DFT results

When the Ba-Sr-Rh-In compound BaSr$_2$RhIn (space group P4/mmm) is calculated with DFT-r2SCAN, the absorption of a small sphere in water (400 to 700 nm) is 26 μm²/μm³ and the absorption of a small sphere in water (700 to 1350 nm) is 9.5 μm²/μm³.
We ran r2SCAN+rVV10 on the thallium manganese sulfide TlMn$_3$S$_6$ (space group P$\bar{3}$m1) and found that its net spin moment (with spin-orbit coupling) is 9.57 μB per formula unit.
When Y$_5$AsTe$_4$ (space group I4/mmm) is calculated with r2SCAN+rVV10, the mean Bader charge (Y) is 1.64 e, the mean Bader charge (As) is -2.05 e and the mean Bader charge (Te) is -1.54 e.
We ran DFT-PBEsol on the niobium selenide Nb$_3$Se (space group Pm$\bar{3}$n) and found that its energy of formation is -0.26 eV per atom.
We ran derived from HSE06, and from the study of self-trapping (r2SCAN, with the carrier's self-interaction removed), with any spin-orbit correction on inverse spinel Zn$_2$SnO$_4$ (space group Imma) and found that its calculated band gap, with any spin-orbit shift, less the depth of the self-trapped hole's level is 1.92 eV.
We ran DFT-r2SCAN on the strontium nickel germanide Sr$_2$NiGe$_3$ (space group Pmm2) and found that its nearest neighbours (Ni–Ge) is 2.31 Å, its nearest neighbours (Ge–Ge) is 2.52 Å, its nearest neighbours (Sr–Ge) is 3.26 Å and its nearest neighbours (Sr–Ni) is 3.33 Å.
We ran r2SCAN+rVV10 on GdBi3O4Br4 (space group P4mm) and found that its nearest neighbours (Gd–O) is 2.28 Å, its nearest neighbours (Bi–O) is 2.31 Å, its nearest neighbours (Bi–Br) is 3.16 Å and its nearest neighbours (Gd–Br) is 3.16 Å.
We ran DFT-r2SCAN on the calcium scandium germanide CaScGe$_2$ (space group Amm2) and found that its mean Bader charge (Ca) is 1.30 e, its mean Bader charge (Sc) is 1.47 e and its mean Bader charge (Ge) is -1.39 e.
When the Nb-W-Mo compound Nb$_2$WMo$_8$ (space group C2/m) is calculated with DFT-r2SCAN, the interband ε2 (3 eV) is 22 and the interband ε2 (5 eV) is 21.
We ran DFT-r2SCAN on the manganese gallium germanide Mn$_4$Ga$_3$Ge (space group R3) and found that its density is 7.08 g/cm³, its energy above competing phases is 91 meV/atom, its cohesive energy is 3.29 eV/atom and its states at Fermi level is 0.64 per eV per atom.
When the oxygen self-interstitial (O$_\text{i}$) in tantalum oxide Ta$_2$O$_5$ (space group Cm) (in the growth that favours it most) is calculated with r2SCAN with HSE06 band edges (remark: further charges may be stable), the formation energy with Fermi level at valence band top (charge +1) is 0.83 eV, the formation energy with Fermi level at valence band top (charge 0) is 2.65 eV and the formation energy with Fermi level at valence band top (charge -2) is 4.90 eV.
When hole-type charge carriers in magnesium cadmium oxide Mg$_5$CdO$_6$ (space group C2/m) is calculated with HSE06 with spin–orbit coupling, the Seebeck coefficient at 300 K (doping 1e+18 per cm³) is 554 μV/K, the Seebeck coefficient at 300 K (doping 1e+19 per cm³) is 357 μV/K, the Seebeck coefficient at 300 K (doping 1e+20 per cm³) is 173 μV/K and the Seebeck coefficient at 300 K (doping 1e+21 per cm³) is 53 μV/K.
When CaSi$_7$N$_{10}$ (space group Pc) is calculated with DFT-HSE06, the calculated least direct gap is 5.23 eV.
When cubic LiCl(100) grown on cubic Si(100), fit 2 is calculated with r2SCAN+rVV10, the work of separation is 0.300 J/m², the shortest distance across is 2.23 Å and the interface dipole is -0.847 eV.
When the tungsten vanadium carbide W$_3$VC$_4$ (space group P$\bar{6}$m2) is calculated with DFT-HSE06 (remark: doubtful: it includes the strain energy of another functional's geometry), the energy of formation is -0.19 eV per atom.
When the magnesium–fluorine complex (Mg$_\text{Hf}$–F$_\text{i}$) in monoclinic HfO$_2$ (space group P2$_1$/c) is calculated with DFT-HSE06 (remark: Mg_Hf–F_i(-1) can rearrange into a lower defect; Mg_Hf–F_i can rearrange into a lower defect), the transition level above valence band (-1/-3) is 2.16 eV and the transition level below conduction band (-1/-3) is 3.53 eV.